Calculations on FeTiO3F (space group P21) with r2SCAN+U (remark: not an altermagnet, but too close in energy to one to be ranked) yield a current spin polarization along the optimal direction of 0.00 %, a max. AM spin splitting of 0.00 eV and an average altermagnetic spin splitting of 0.000 eV.